Simulation summary

| formula | space group | functional | cell volume V [Å³] | number of formula units Z |
|---|---|---|---|---|
| w-BN | P63mc | r²SCAN | 23.60 | 2 |